DFT results

When monoclinic RbNpBr₆ (rubidium neptunium bromide) (C2/m) is calculated with r²SCAN+rVV10, the energy above hull is 48 meV/atom, the cohesive energy is 3.33 eV/atom, the density is 4.64 g/cm³ and the formation energy with spin-orbit coupling is -1.518 eV/atom.